[r²SCAN] α-Y2Si2O7, (001) surface, O-terminated, with O, O and Si beneath: filled surface states above valence top = 0.35 eV, tensile surface stress averaged over directions = -0.2 N/m
[r2SCAN+U] Na5MnO4 [Pmn21], (010) surface, ending in 2 Na over Na: filled surface states above valence top = 0.23 eV, empty surface states below conduction bottom = 0.33 eV, tensile surface stress averaged over directions = 0.0 N/m
[r2SCAN+U] In2VO5 [Pna21], (100) surface, terminated by 2 O, with InV beneath: filled surface states above valence top = 0.22 eV, tensile surface stress averaged over directions = 1.5 N/m
[r²SCAN] Ga4SnO8 [C2/m], (20-1) surface, ending in O over Ga: filled surface states above valence top = 0.94 eV, tensile surface stress averaged over directions = 1.6 N/m